GGA-PBEsol predicts that BaNi2Si (Pmmn) has a volume of the conventional unit cell (8 atoms) of 153.6 Å³.
GGA-PBE gives WIr₂Ti (P4/mmm) a cell volume V (Z = 1) of 60.51 Å³ and a volume per atom of 15.13 Å³.